Simulation summary

CaTi2O4-type MgCr2O4 was studied in rev-vdW-DF2, where its volume of the conventional unit cell (28 atoms) equals 261.0 Å³.

BeAl2SnN4 (I-42m) was studied in DFT (r2SCAN), where its unit-cell volume (16 atoms) equals 171.5 Å³ and its volume per atom equals 10.72 Å³.